Computed values

intermetallic Co4PdNi2 (Cm, monoclinic) by r2SCAN => conventional cell volume 160.0 Å³, number of formula units Z 2, volume per atom 11.43 Å³
ScPtP (scandium platinum phosphide) (P63/mmc, hexagonal) by r2SCAN => conventional cell volume (6 atoms) 102.2 Å³
orthorhombic perovskite VCaO3 by PBEsol (remark: doubtful) => conventional cell volume 209.2 Å³, number of atoms in the cell 20
Rb2AuI (rubidium gold iodide) (P4/mmm, tetragonal) by PET-OMat-S (machine-learned potential) => conventional cell volume 166.1 Å³, number of atoms in the cell 4, volume per atom 41.52 Å³
TaZr2TiN4 (Pmm2) by PBEsol => conventional cell volume (8 atoms) 86.74 Å³
WN2H (R3m, rhombohedral) by r2SCAN => conventional cell volume (hexagonal axes, 12 atoms) 117.5 Å³
FrCdI3 (Pm-3m) by LAK => conventional cell volume (5 atoms) 224.6 Å³, volume per atom 44.92 Å³
NaV2O4 (sodium vanadium oxide) (Pmmn, orthorhombic) by PBE+U => conventional cell volume (28 atoms) 356.7 Å³